Simulation summary

Crystal  Space group  Case  Method  Frequency below which heat is carried in 100 nm grains (50%) [cm-1]  Frequency below which heat is carried in 100 nm grains (90%) [cm-1]
Pt2AlCrO8  Immm  at 600 K  DFT-r2SCAN  131  262
AgNiF$_{3}$  No. 63  T = 300 K  r2SCAN+U  91  302
Na$_{2}$SrP$_{4}$O$_{12}$  No. 125  T = 600 K  DFT-r2SCAN  102  954
NaCr$_{3}$O$_{8}$  No. 12  T = 300 K  r2SCAN+U  84  316